Within r2SCAN+U+rVV10, C4H8N2NiO6 in P2_1/c, #14 is found to have an energy above the convex hull of 123 meV/atom and a crystallographic density Dx of 1.87 g/cm3.